Calculated properties

Compound, Space group, Functional, Remark, Result
β-YPS, -, PET-OMat-S+D3(BJ) (machine-learned potential), -, unit-cell volume 288.1 Å³; number of formula units Z 2
CdI₃, #5, HSE06, doubtful: it relaxed to a cell whose proportions differ from the given one's by over 8%, unit-cell volume (Z = 4) 827.9 Å³; volume per atom 51.74 Å³
Y₄GaInN₆, #8, r²SCAN, -, unit-cell volume 380.7 Å³; number of atoms in the cell 24
Ge₃TeSe₂, #156, HSEsol, -, unit-cell volume (6 atoms) 141.7 Å³
V₂HfTa₃C₆, #99, OFR2, -, unit-cell volume (12 atoms) 128.1 Å³
A15 AuV₃, #223, r2SCAN+rVV10, -, unit-cell volume 112.4 Å³; number of formula units Z 2
cadmium(II) selenide (CdSe), #187, r2SCAN+D3(BJ), -, unit-cell volume (Z = 1) 46.39 Å³; volume per atom 23.19 Å³
Ir₆ZrHf₂Sc₃, #65, r²SCAN, -, unit-cell volume 410.7 Å³; number of atoms in the cell 24
Mn₃ZnO₆, #14, r2SCAN+U, -, unit-cell volume (Z = 2) 201.8 Å³; volume per atom 10.09 Å³
PaYC₂, #166, r²SCAN, -, unit-cell volume (hexagonal axes) 200.6 Å³; number of atoms in the cell 12
β-Fe₂PO₅, -, PBEsol, -, unit-cell volume (Z = 4) 355.4 Å³; volume per atom 11.11 Å³
stannite SnHgCu₂S₄, -, PBE, -, unit-cell volume 356.9 Å³; number of formula units Z 2
GaZn₂Pt₃Zr₃, #38, PET-MAD-S 1.6 (machine-learned potential), -, unit-cell volume 313.3 Å³; number of formula units Z 2
orthorhombic caesium lead bromide, -, r2SCAN+rVV10, -, unit-cell volume (20 atoms) 782.6 Å³
omega-phase titanium, -, MACE-MPA-0 (machine-learned potential), -, unit-cell volume 51.01 Å³; number of atoms in the cell 3; volume per atom 17.00 Å³
ScHf4NbSi4, Pm, r²SCAN, -, unit-cell volume (Z = 1) 177.5 Å³; volume per atom 17.75 Å³